Simulation summary

Calculations on intermetallic CuAg$_9$ in Cmmm, No. 65 with r2SCAN yield an imaginary part of the interband dielectric function at 3 eV of 1.6 and an imaginary part of the interband dielectric function at 5 eV of 4.1.

With r²SCAN+rVV10 shifted to the HSE06 gap, we obtain for RbLuNiS$_3$ (rubidium lutetium nickel sulfide) in P2$_1$/m, No. 11 a refractive index n (λ → ∞) of 2.49, an ion-clamped dielectric constant of 6.18, a n(589 nm) of 4.10, a zero-frequency electronic birefringence Δn(0) of 0.780, an optical anisotropy Δn (589 nm) of 3.872 and an optical absorption edge at 1 μm⁻¹ (direct transitions only) of 1.85 eV.

Calculations on RbCdBiI6 in P312 (at 4.5 GPa) with r²SCAN+D3(BJ)-ATM yield an ε$_∞$ (isotropic average) of 4.972, a mean long-wavelength refractive index of 2.230 and a n$_e$ − n$_o$ of -0.111.

Calculations on the intermetallic BaLaPt$_2$Zn$_2$ (10$\bar{1}$0) surface in P$\bar{3}$m1, No. 164 (outermost layer PtZn, subsurface BaLa) with r2SCAN yield a scalar surface stress ½ Tr f (positive if tensile) of 0.9 N/m.